{"formula": "Sn12In17(110) slab", "sg": "I-43m", "xc": "r2SCAN", "remark": "on (110), next to In", "kinetic barrier to dissociation of surface-bound CO2 with the r2SCAN meta-GGA [eV]": 1.49, "CO2 dissociation barrier starting from the gas-phase molecule at the r2SCAN level [eV]": 1.403, "r2SCAN saddle-point energy for CO2 dissociation [eV]": 1.40}